Calculated properties

formula & space group & method & result \\
\hline
Cs3Rb2CuSb2 & R-3m & DFT (r2SCAN) & static dielectric constant 13 \\
CuCaSrGe$_2$Si & Fmmm, No. 69 & DFT (r2SCAN) & quadrupole coupling size (Ca) 0.222 MHz; highest NQR line (Ca) 0.047 MHz; field gradient Vzz (Cu) 4.55 ×10²¹ V/m²; field gradient's asymmetry (Cu) 0.20; quadrupole coupling size (Cu) 24.2 MHz; highest NQR line (Cu) 12.2 MHz \\